Simulation summary

Within r²SCAN, Mn$_{2}$WTa$_{3}$ in P4/mmm, No. 123 is found to have an average DOS within approximately ±0.2 eV of the Fermi level of 0.545 states/eV per atom.